Simulation summary

Within r2SCAN+rVV10, Al2MgSb4Si in I-4, no. 82 is found to have a conventional cell volume of 472.5 Å³ and a number of formula units Z of 2.

AlCu4Sc in F-43m, no. 216 was studied in GGA-PBEsol, where its cell volume equals 323.0 Å³, its number of formula units Z equals 4 and its volume per atom equals 13.46 Å³.

H6Na2O6Pt in P-3, no. 147 was studied in r2SCAN+rVV10, where its unit-cell volume (Z = 1) equals 130.5 Å³ and its volume per atom equals 8.700 Å³.

Li2SrSiO4 in I-42m was studied in r²SCAN, where its unit cell volume equals 177.8 Å³ and its number of atoms in the cell equals 16.

Hf2S3Te3Zr in P3m1, no. 156 was studied in r2SCAN+rVV10, where its conventional cell volume equals 237.8 Å³ and its number of formula units Z equals 1.

Within r²SCAN, Au8CuIn2 in Immm, no. 71 is found to have a unit cell volume of 405.3 Å³ and a number of formula units Z of 2.

Within SevenNet-0 (machine-learned potential), rhombohedral BaBiO3 in R-3 is found to have a conventional cell volume (hexagonal axes, Z = 6) of 517.0 Å³ and a volume per atom of 17.23 Å³.

Within LAK, AgAlGa2La in I-4m2, no. 119 is found to have a volume of the conventional unit cell (10 atoms) of 215.4 Å³.

Ru3OsAl4 in Im-3m was studied in PET-OMAD-S (machine-learned potential), where its unit cell volume equals 211.5 Å³, its number of formula units Z equals 2 and its volume per atom equals 13.22 Å³.

Within r²SCAN, KO3Ti in C2/m, no. 12 is found to have a unit cell volume (20 atoms) of 246.4 Å³.

Within GGA-PBE, Al2P4Sr3 in C2/c, no. 15 is found to have a volume of the unit cell (Z = 4) of 904.7 Å³.

Within GGA-PBE, AlBNP in P3m1, no. 156 is found to have a unit-cell volume of 46.49 Å³ and a number of atoms in the cell of 4.

Cd2Sn7Te10 in P-3m1, no. 164 was studied in r²SCAN, where its cell volume equals 631.8 Å³ and its number of atoms in the cell equals 19.

InS2Sc in R3m, no. 160 was studied in TM, where its unit-cell volume (hexagonal axes) equals 263.8 Å³ and its number of atoms in the cell equals 12.

Nb2O6Sr in Pbcn, no. 60 was studied in HSE, where its volume of the conventional unit cell equals 484.2 Å³ and its number of atoms in the cell equals 36.

Within r²SCAN, GaRhZr in P-62m, no. 189 is found to have a cell volume of 151.8 Å³ and a number of atoms in the cell of 9.